First-principles data

* Hf3SiO8 in No. 65: MACE-MPA-0 (machine-learned potential) unit-cell volume (Z = 2) 274.5 Å³, volume per atom 11.44 Å³
* Sc3In3GaN7 in No. 160: PET-OMAD-S (machine-learned potential) unit cell volume (hexagonal axes, Z = 3) 483.5 Å³, volume per atom 11.51 Å³
* HfTi2C3 in I4/mmm: DFT-LDA cell volume V (Z = 2) 125.9 Å³
* Sc2ZrAl5 in I4/mmm: SevenNet-0 (machine-learned potential) unit-cell volume 295.9 Å³, number of atoms in the cell 16
* In2Sb2Se3Te3 in No. 8: PET-MAD-S 1.6+D3(BJ) (machine-learned potential) cell volume 575.5 Å³, number of formula units Z 2
* YbPdAl in No. 62: r2SCAN meta-GGA cell volume (Z = 4) 235.3 Å³, volume per atom 19.61 Å³
* PtBr2F2 in No. 15: rev-vdW-DF2 conventional cell volume 423.6 Å³, number of formula units Z 4
* CSi3 in No. 156: DFT (PBE) conventional cell volume 59.33 Å³, number of atoms in the cell 4
* K2PdCl4 in No. 123: DFT (PBEsol) unit cell volume 199.9 Å³, number of formula units Z 1
* Lu2O3 in No. 206: r2SCAN meta-GGA unit cell volume 1111 Å³, number of atoms in the cell 80
* MnWO4 in No. 63: r²SCAN+U conventional cell volume (24 atoms) 344.2 Å³
* Cu2GeS2Te in No. 44: DFT (PBEsol) conventional cell volume (12 atoms) 244.3 Å³
* KCd2InTe2Se2 in No. 42: DFT (PBEsol) cell volume V (32 atoms) 1057 Å³, volume per atom 33.04 Å³
* Pb2CaNSb in P4/mmm: PET-OMat-S (machine-learned potential) unit-cell volume (5 atoms) 126.8 Å³
* Ag5ScIn4S10 in No. 122: r²SCAN+rVV10 volume of the unit cell 1931 Å³, number of formula units Z 4, volume per atom 24.14 Å³
* PtSi2C2Sn in P3m1: DFT (PBEsol) cell volume V 81.07 Å³, number of atoms in the cell 6
* TaFe5Al2 in No. 109: r2SCAN meta-GGA cell volume V (Z = 4) 409.3 Å³, volume per atom 12.79 Å³
* BiAs3S6 in P21/m: PET-MAD-S 1.6+D3(BJ) (machine-learned potential) cell volume V (Z = 2) 453.5 Å³, volume per atom 22.67 Å³
* HfSiO4 in No. 3: DFT (PBEsol) cell volume 299.9 Å³, number of atoms in the cell 18, volume per atom 16.66 Å³
* NbPdGe in No. 189: DFT (PBEsol) cell volume 140.3 Å³, number of atoms in the cell 9, volume per atom 15.58 Å³
* Al7PSb6 in No. 119: r2SCAN meta-GGA volume of the unit cell (Z = 2) 786.6 Å³, volume per atom 28.09 Å³
* Ti3Al in No. 194: DFT (PBEsol) volume of the unit cell (8 atoms) 129.1 Å³
* SnTe2 in Fd-3m: SevenNet-l3i5 (machine-learned potential) volume of the conventional unit cell 1701 Å³, number of atoms in the cell 48
* BiNb2SbS4 in No. 164: DFT (PBE) conventional cell volume 172.7 Å³, number of formula units Z 1